DFT results

Task: estimate the r²SCAN with spin–orbit coupling result for orthorhombic WMo2Fe [Cmmm].
Answer: MCA constant 2.19 MJ/m³ and MAE 0.81 meV per magnetic atom

Q: What does r²SCAN with spin–orbit coupling give for rhombohedral NiAuS2 [R-3m]?
A: The MCA constant is -0.53 MJ/m³ and the MAE is -0.23 meV per magnetic atom.

Task: estimate the r²SCAN with spin–orbit coupling result for tetragonal Ta2Co2Rh [P4/mbm].
Answer: MCA constant -2.89 MJ/m³ and MAE -0.63 meV per magnetic atom

Task: estimate the r²SCAN with spin–orbit coupling result for orthorhombic Fe5Pd [Cmmm].
Answer: MCA constant 0.22 MJ/m³, MAE 0.021 meV per magnetic atom, μ₀H_a 0.25 T, magnetic hardness parameter 0.23, theoretical limit of the magnetic energy product (BH)_max 391 kJ/m³ and spin-only saturation magnetization μ₀M_s 2.25 T

Q: What does r²SCAN with spin–orbit coupling give for trigonal RbCrVI6 [P312]?
A: The MCA constant is 0.31 MJ/m³, the MAE is 0.36 meV per magnetic atom and the spin-only saturation magnetization μ₀M_s is 0.19 T.

Task: estimate the r²SCAN with spin–orbit coupling result for MoMn2 [Fd-3m].
Answer: MCA constant -2.47 MJ/m³ and MAE -0.32 meV per magnetic atom

Task: estimate the r²SCAN with spin–orbit coupling result for K3NaCr2Cl9 [P-3m1].
Answer: MCA constant 0.13 MJ/m³, MAE 0.15 meV per magnetic atom, μ₀H_a 1.5 T, magnetic hardness parameter 1.81, theoretical limit of the magnetic energy product (BH)_max 10 kJ/m³ and spin-only saturation magnetization μ₀M_s 0.22 T

Q: What does r²SCAN with spin–orbit coupling give for Co2NiPd6 [Fmmm]?
A: The MCA constant is 1.12 MJ/m³, the MAE is 0.29 meV per magnetic atom, the μ₀H_a is 4.2 T, the magnetic hardness parameter is 1.76, the theoretical limit of the magnetic energy product (BH)_max is 90 kJ/m³ and the spin-only saturation magnetization μ₀M_s is 0.67 T.

Task: estimate the r²SCAN with spin–orbit coupling result for Ta5W4Fe [P4/mmm].
Answer: MCA constant 2.20 MJ/m³ and MAE 2.2 meV per magnetic atom

Q: What does r²SCAN with spin–orbit coupling give for orthorhombic diiron silicide (Fe2Si) [Cmcm]?
A: The MCA constant is 0.88 MJ/m³, the MAE is 0.094 meV per magnetic atom, the μ₀H_a is 1.4 T, the magnetic hardness parameter is 0.67, the theoretical limit of the magnetic energy product (BH)_max is 485 kJ/m³ and the spin-only saturation magnetization μ₀M_s is 1.56 T.

Q: What does r²SCAN with spin–orbit coupling give for trigonal Ag2FeGaO4 [P-3m1]?
A: The MCA constant is 0.23 MJ/m³ and the MAE is 0.14 meV per magnetic atom.

Task: estimate the r²SCAN with spin–orbit coupling result for tetragonal ordered Zr0.25Ti0.75Fe [P4/mmm].
Answer: MCA constant 0.13 MJ/m³, MAE 0.018 meV per magnetic atom, μ₀H_a 1.3 T, magnetic hardness parameter 1.63, theoretical limit of the magnetic energy product (BH)_max 12 kJ/m³ and spin-only saturation magnetization μ₀M_s 0.25 T